Computed values

With r2SCAN+rVV10, we obtain for TiTe2 (titanium ditelluride) [P63mc] a DOS at the Fermi level (SOC included) of 0.48 per eV per atom.
With r²SCAN, we obtain for SrAuIn2 [Cmcm] a DOS at the Fermi level (SOC included) of 0.32 per eV per atom.
With r2SCAN+U, we obtain for Mn2Pt2O7 [Fd-3m] a DOS at the Fermi level (SOC included) of 0.29 per eV per atom.
With r²SCAN, we obtain for SrPt5P2 [Immm] a DOS at the Fermi level (SOC included) of 0.56 per eV per atom.
With r²SCAN, we obtain for Ca2Pt7AlAs3 [I-4m2] a DOS at the Fermi level (SOC included) of 0.30 per eV per atom.
Calculations on Rb3PbPu3Se8 [R-3m] with r2SCAN+rVV10 yield a DOS at the Fermi level (SOC included) of 0.85 per eV per atom.
Calculations on IrPtGe4 [I41/amd] with r²SCAN yield a DOS at the Fermi level (SOC included) of 0.21 per eV per atom.
With r²SCAN, we obtain for Ba2IrPtSn4 [Amm2] a DOS at the Fermi level (SOC included) of 0.42 per eV per atom.
With r²SCAN, we obtain for Au6Zn3Ga [P21/m] a DOS at the Fermi level (SOC included) of 0.27 per eV per atom.
With r²SCAN, we obtain for CaPdAu [Imma] a DOS at the Fermi level (SOC included) of 0.28 per eV per atom.
With r²SCAN, we obtain for MnCoPtGa [F-43m] a DOS at the Fermi level (SOC included) of 0.26 per eV per atom.
With r²SCAN, we obtain for Ti2Fe2IrPtAl2 [P-4m2] a DOS at the Fermi level (SOC included) of 0.24 per eV per atom and an E_coh with spin-orbit coupling of 5.41 eV atom⁻¹.
With r²SCAN, we obtain for Mn2Au6Zn [P42/mnm] a DOS at the Fermi level (SOC included) of 0.27 per eV per atom.
With r²SCAN, we obtain for Mg2AgAu4In [R-3m] a DOS at the Fermi level (SOC included) of 0.26 per eV per atom.
Calculations on Ca2Pd2Pt [Immm] with r²SCAN yield a DOS at the Fermi level (SOC included) of 0.27 per eV per atom.
Calculations on TiNb2Pt [Ama2] with r²SCAN yield a DOS at the Fermi level (SOC included) of 0.59 per eV per atom and an E_coh with spin-orbit coupling of 6.21 eV atom⁻¹.
With r²SCAN, we obtain for La5Pb3I [P63/mcm] a DOS at the Fermi level (SOC included) of 0.46 per eV per atom.
With r²SCAN, we obtain for Ca2AgAu [P21/m] a DOS at the Fermi level (SOC included) of 0.63 per eV per atom.
With r2SCAN+rVV10, we obtain for Ba2Pd5Sb4 [Fmmm] a DOS at the Fermi level (SOC included) of 0.35 per eV per atom.
With r²SCAN, we obtain for Au8Sn2Si [C2/m] a DOS at the Fermi level (SOC included) of 0.34 per eV per atom.
With r²SCAN, we obtain for Hf2TiNi2Rh2As4 [Pm] a DOS at the Fermi level (SOC included) of 0.59 per eV per atom.
With r²SCAN, we obtain for Rh3IrPt4 [I4/mmm] a DOS at the Fermi level (SOC included) of 1.40 per eV per atom and an E_coh with spin-orbit coupling of 5.34 eV atom⁻¹.
With r²SCAN, we obtain for La2IrPd3Ge4 [P-4m2] a DOS at the Fermi level (SOC included) of 0.53 per eV per atom.
Calculations on Ca3Ir2Ga3 [Pnma] with r²SCAN yield a DOS at the Fermi level (SOC included) of 0.43 per eV per atom.